Simulation summary

With PET-MAD-S 1.6 (machine-learned potential), we obtain for rhombohedral Al3Ga2P3As2 (space group R3m) a unit cell volume (hexagonal axes) of 641.1 Å³ and a number of formula units Z of 3. Calculations on cubic Be4SO3 (space group P-43m) with AM05 yield a unit-cell volume (Z = 1) of 68.79 Å³. Calculations on rhombohedral TiGeNbTe4 (space group R3m) with r2SCAN+rVV10 yield a volume of the unit cell (hexagonal axes) of 561.3 Å³, a number of formula units Z of 3 and a volume per atom of 26.73 Å³. Calculations on CsOsF6 (space group R-3) with LDA yield a unit cell volume (hexagonal axes) of 353.9 Å³ and a number of formula units Z of 3. Calculations on cubic Ag2Na (space group Fd-3m) with r2SCAN yield a unit cell volume of 497.7 Å³ and a number of atoms in the cell of 24. Calculations on Hf3Mo2WN6 (space group P3) with PBEsol yield a cell volume (Z = 1) of 136.4 Å³ and a volume per atom of 11.37 Å³. With GFN1-xTB (tight binding), we obtain for hexagonal SiGe (space group P63/mmc) a volume of the unit cell of 74.33 Å³ and a number of formula units Z of 2. With MACE-MPA-0 (machine-learned potential), we obtain for Ag2Ni3Sn2 (space group C2/m) a unit cell volume of 247.5 Å³, a number of formula units Z of 2 and a volume per atom of 17.68 Å³. With HSEsol, we obtain for tetragonal Al3Ru2 (space group I4/mmm) a unit-cell volume of 131.9 Å³ and a number of atoms in the cell of 10. With HISS+SOC, we obtain for Mg5S4Te (space group R3m) a cell volume (hexagonal axes, 30 atoms) of 733.8 Å³. With rSCAN, we obtain for tetragonal InAgSb (space group P4/nmm) a cell volume (6 atoms) of 152.6 Å³. Calculations on trigonal Ti2NiZn3O9 (space group P3c1) with r2SCAN yield a cell volume V (30 atoms) of 295.2 Å³ and a volume per atom of 9.840 Å³. Calculations on orthorhombic BeMg3Te4 (space group Pmn21) with r2SCAN yield a unit-cell volume (Z = 2) of 491.5 Å³ and a volume per atom of 30.72 Å³. With r2SCAN, we obtain for monoclinic KLiMoO4 (lithium potassium molybdate) (space group Cc) a volume of the conventional unit cell (28 atoms) of 472.6 Å³. With r2SCAN, we obtain for tetragonal HeCa3Al2O6 (space group I4/mmm) a unit cell volume of 257.3 Å³ and a number of atoms in the cell of 24. With MACE-MPA-0 (machine-learned potential), we obtain for orthorhombic SnTi2GeO8 (space group Immm) a cell volume V of 262.4 Å³ and a number of atoms in the cell of 24. With HSE06, we obtain for tetragonal Hf4CN2 (space group I-4m2) a volume of the conventional unit cell of 189.8 Å³ and a number of atoms in the cell of 14. With SevenNet-l3i5+D3(BJ) (machine-learned potential), we obtain for monoclinic PtSnS2Se2 (space group Pm) a unit-cell volume (6 atoms) of 127.4 Å³. With HSE06, we obtain for monoclinic SnP2O7 (tin(IV) pyrophosphate) (space group P21/c) a unit cell volume of 542.4 Å³ and a number of formula units Z of 4. Calculations on hexagonal BSb (boron antimonide) (space group P63/mmc) with rev-vdW-DF2 yield a volume of the unit cell of 92.80 Å³ and a number of formula units Z of 2. Calculations on InBiO4 (space group Cmcm) with HSE06 yield a unit cell volume of 369.4 Å³ and a number of formula units Z of 4. Calculations on Ga4SbAsBi2 (space group I-4) with PBEsol yield a unit cell volume (16 atoms) of 454.3 Å³. With HSE06+D3, we obtain for spinel silicon nitride a conventional cell volume (Z = 8) of 449.1 Å³. Calculations on Hg2Tl2Te (space group R-3m) with r2SCAN+rVV10 yield a volume of the conventional unit cell (hexagonal axes) of 458.1 Å³ and a number of atoms in the cell of 15.